Computed values

compound & symmetry & method & unit-cell volume [Å³] & number of atoms in the cell \\
\hline
GeS6Sb2Ti & No. 182 & optB86b-vdW & 477.8 & 20 \\